L12 Ni3Mn in Pm-3m
functional: PET-OMat-S (machine-learned potential)
cell volume V: 44.99 Å³
number of atoms in the cell: 4